Computed values

compound  symmetry  theory  result
W2MoN3  P-6m2  MACE-MPA-0 (machine-learned potential)  unit cell volume (Z = 1) 59.28 Å³; volume per atom 9.880 Å³
MgCdZnTeO6  Pna21  r2SCAN+rVV10  unit-cell volume 473.6 Å³; number of formula units Z 4; volume per atom 11.84 Å³